Computed values

According to PBEsol, SrHfO2 (R3m, rhombohedral) has a unit cell volume (hexagonal axes) of 218.7 Å³, a number of formula units Z of 3 and a volume per atom of 18.23 Å³.

At the rigid-ion Morse (force field) level, ZnGeO3 (Pnma) shows a conventional cell volume (20 atoms) of 185.6 Å³.

At the PET-MAD-S 1.6 (machine-learned potential) level, AgHg2AlSe2S2 (Cm, monoclinic) shows a unit cell volume of 406.8 Å³ and a number of atoms in the cell of 16.

According to r²SCAN+rVV10, beta-SbO2 has a conventional cell volume (24 atoms) of 303.8 Å³ and a volume per atom of 12.66 Å³.

According to PBE, Zr2F7 (P21/m, monoclinic) has a volume of the unit cell of 269.8 Å³ and a number of formula units Z of 2.

According to rev-vdW-DF2, SeBr3 (Cm, monoclinic) has a volume of the unit cell of 494.4 Å³, a number of atoms in the cell of 16 and a volume per atom of 30.90 Å³.

At the PET-OMat-S (machine-learned potential) level, Zr3Mo4CrN8 (P3m1, trigonal) shows a cell volume V of 172.6 Å³ and a number of formula units Z of 1.

According to r2SCAN, Ag3BiSe4 (C2/m, monoclinic) has a conventional cell volume of 372.3 Å³, a number of formula units Z of 2 and a volume per atom of 23.27 Å³.

At the r2SCAN level, Ti3VAl2 (Cmmm) shows a volume of the conventional unit cell (24 atoms) of 380.2 Å³.

According to r2SCAN, Zr3PdGa3 (C2/m) has a unit cell volume (28 atoms) of 518.8 Å³.

According to rVV10, SrTlSCl (R3m, rhombohedral) has a unit cell volume (hexagonal axes) of 369.2 Å³ and a number of formula units Z of 3.

According to PET-OMat-S (machine-learned potential), K2PdTe2 (Immm, orthorhombic) has a unit-cell volume (10 atoms) of 334.7 Å³.

At the PBE+D3(BJ) level, 2H-SnS2 shows a unit-cell volume (Z = 1) of 67.67 Å³ and a volume per atom of 22.56 Å³.

At the PET-OMat-S (machine-learned potential) level, Sc2GaN3 (I4/mmm, tetragonal) shows a cell volume V (12 atoms) of 132.9 Å³ and a volume per atom of 11.07 Å³.

According to r2SCAN, ThMn7Pt24 (Pm-3m) has a unit-cell volume of 495.0 Å³ and a number of formula units Z of 1.

At the rev-vdW-DF2 level, AlGa3Te2SSe (Cm) shows a cell volume of 871.8 Å³ and a number of atoms in the cell of 32.

At the PBE+D3(BJ) level, SbI3Cl3F5 (P1, triclinic) shows a unit cell volume of 322.7 Å³, a number of atoms in the cell of 12 and a volume per atom of 26.89 Å³.

According to HSE06, PbPtN (P42/mmc, tetragonal) has a volume of the unit cell of 114.0 Å³ and a number of atoms in the cell of 6.

At the r2SCAN level, Hg4SnSe2Te3 (Imm2) shows a unit cell volume of 542.6 Å³ and a number of formula units Z of 2.

At the r2SCAN level, Ba2Pt2H (Pmmn, orthorhombic) shows a volume of the unit cell of 268.3 Å³ and a number of atoms in the cell of 10.

According to rev-vdW-DF2, GeBiSe3 (R-3, rhombohedral) has a volume of the conventional unit cell (hexagonal axes, 30 atoms) of 853.0 Å³.

At the r²SCAN+D3(BJ) level, Al2SeSI2 (P-1) shows a cell volume (Z = 2) of 376.1 Å³ and a volume per atom of 31.34 Å³.

At the HSE06 level, BeHgGeTe4 (I-4) shows a cell volume (14 atoms) of 425.6 Å³.

At the r2SCAN level, BaSi2P2ON6 (Pmn21, orthorhombic) shows a cell volume V of 292.3 Å³ and a number of atoms in the cell of 24.

At the r²SCAN+rVV10 level, MgInI4 (P222) shows a unit cell volume of 515.5 Å³, a number of formula units Z of 2 and a volume per atom of 42.96 Å³.

According to PET-OMat-S (machine-learned potential), 3C-SiC (F-43m, cubic) has a unit cell volume (8 atoms) of 83.81 Å³.

According to PBEsol, ZnGa4 (Ccce, orthorhombic) has a cell volume (Z = 4) of 357.1 Å³ and a volume per atom of 17.85 Å³.

According to r2SCAN, HoSb2O4Cl (P4/mmm) has a volume of the conventional unit cell (Z = 1) of 124.4 Å³.

According to PBEsol, K2PdO2 (Immm) has a conventional cell volume (Z = 2) of 158.3 Å³ and a volume per atom of 15.83 Å³.

At the r2SCAN level, CaAl2ThO6 (Pmn21) shows a volume of the unit cell (Z = 2) of 209.4 Å³.

At the r2SCAN level, Ni2Pt (I41/amd, tetragonal) shows a volume of the unit cell of 295.7 Å³, a number of atoms in the cell of 24 and a volume per atom of 12.32 Å³.

At the r²SCAN+D3(BJ) level, HOF (P212121, orthorhombic) shows a unit cell volume (Z = 4) of 105.2 Å³.